First-principles data

CuAu-ordered In0.5Ga0.5P
functional: PET-OMAD-S (machine-learned potential)
polycrystalline transverse sound velocity: 2.767 km/s
elastic Debye temperature θD: 324.7 K

Cs2Mn2O5 in I2_13, cubic
functional: r2SCAN+U
theoretical density: 4.10 g/cm³
electronic density of states at the Fermi level N(EF): 0.08 per eV per atom